First-principles data

LDA run on Pd4Pt2Ge3 [Amm2] finished: cell volume = 264.5 Å³, number of atoms in the cell = 18
GGA-PBEsol run on GeSi7C8 [No. 6] finished: unit cell volume = 168.4 Å³, number of formula units Z = 1, volume per atom = 10.52 Å³
GGA-PBEsol run on CsLiCdTe2 (cesium lithium cadmium telluride) [No. 119] finished: volume of the unit cell = 326.8 Å³, number of formula units Z = 2
r2SCAN+D4 run on Ga9Sb7Se9 [P3m1] finished: volume of the unit cell = 1417 Å³, number of formula units Z = 2
r2SCAN+rVV10 run on BiCuSe2 (bismuth copper selenide) [No. 166] finished: cell volume (hexagonal axes, 12 atoms) = 264.6 Å³, volume per atom = 22.05 Å³
r²SCAN run on beryllium nitride (Be3N2) [No. 166] finished: volume of the unit cell (hexagonal axes, 15 atoms) = 118.3 Å³
HSE run on La3P2S [No. 164] finished: unit cell volume (Z = 1) = 161.0 Å³
GGA-PBEsol run on Mg4Se3S [Pm-3m] finished: unit cell volume (8 atoms) = 159.7 Å³
GGA-PBEsol run on PbFBr [No. 129] finished: unit cell volume (6 atoms) = 129.6 Å³, volume per atom = 21.59 Å³
r2SCAN+U run on Ca2ThMoO6 (calcium thorium molybdenum oxide) [No. 4] finished: volume of the unit cell = 271.8 Å³, number of atoms in the cell = 20
r2SCAN+D3(BJ) run on HfZrSSe3 [No. 6] finished: unit-cell volume (6 atoms) = 147.9 Å³
GGA-PBEsol run on Al3In9P2Sb10 [No. 8] finished: cell volume V = 1513 Å³, number of formula units Z = 2
PET-OMAD-S (machine-learned potential) run on Sc3InO (scandium indium oxide) [No. 221] finished: conventional cell volume (5 atoms) = 84.63 Å³, volume per atom = 16.93 Å³
r²SCAN run on BaNbSb2O8 [No. 164] finished: conventional cell volume = 217.1 Å³, number of formula units Z = 1
PET-MAD-S 1.6 (machine-learned potential) run on Pb4SSe2Te [I-4m2] finished: unit cell volume = 486.2 Å³, number of atoms in the cell = 16
PET-OMat-S (machine-learned potential) run on Ta2CoMo6 [C2/m] finished: unit cell volume = 284.4 Å³, number of atoms in the cell = 18
PET-OMat-S (machine-learned potential) run on ilmenite nickel(II) titanate [No. 148] (remark: not the ground state) finished: conventional cell volume (hexagonal axes) = 311.2 Å³, number of atoms in the cell = 30
LDA run on intermetallic W2IrRh [No. 65] finished: conventional cell volume (8 atoms) = 114.5 Å³, volume per atom = 14.31 Å³
r²SCAN run on intermetallic ZrW3Zn [No. 99] finished: unit cell volume = 335.4 Å³, number of formula units Z = 4, volume per atom = 16.77 Å³
HSE run on NaLiGa2Si4O12 [No. 5] finished: unit cell volume = 415.2 Å³, number of formula units Z = 2
GGA-PBEsol run on HgB2CGe [No. 31] finished: cell volume V (Z = 2) = 145.1 Å³, volume per atom = 14.51 Å³
PET-OMAD-S (machine-learned potential) run on PTeS [No. 12] finished: volume of the conventional unit cell = 281.1 Å³, number of formula units Z = 4
rSCAN run on Ca2AsCl [No. 123] finished: conventional cell volume (4 atoms) = 102.3 Å³
GGA-PBE run on bismuth trichloride (BiCl3) [No. 221] finished: volume of the unit cell (Z = 1) = 160.2 Å³